Calculations on tetragonal CsCuHg2Te3 [P42/mmc] with r2SCAN+rVV10 yield a unit cell volume (Z = 2) of 480.1 Å³. Calculations on tetragonal HfZrRu2Bi2 [P-4m2] with SCAN+rVV10 yield a unit cell volume of 128.6 Å³ and a number of atoms in the cell of 6. Calculations on CaZn [Pnma] with r2SCAN meta-GGA yield a unit cell volume of 210.1 Å³ and a number of atoms in the cell of 8. Calculations on tetragonal DyPd15Sn4 [P4/mmm] with r2SCAN meta-GGA yield a unit cell volume of 325.0 Å³, a number of formula units Z of 1 and a volume per atom of 16.25 Å³.